According to r²SCAN, SrAu₄As₂ (space group P4₂/mnm) has a Drude plasma frequency of 3.72 eV, a Fermi velocity vF (rms) of 6.15 ×10⁵ m/s, a resistivity–mean free path product (ρλ) of 23.4 ×10⁻¹⁶ Ω m², a min. plasma freq. of 3.09 eV, a ħω_p (max) of 4.73 eV and an electrical resistivity times electron mean free path (ρ·λ) for transport along the best axis of 14.7 ×10⁻¹⁶ Ω m².